GGA-PBEsol gives In2TlRbCl4 (space group P2/m) (biaxial ε_∥ = +2.4%, (010) plane) a V/N of 32.8 Å³ per atom. r²SCAN gives Rh2PaCa2 (space group C2/c) a product of resistivity and electron mean free path along the least favourable axis of 46.0 ×10⁻¹⁶ Ω m².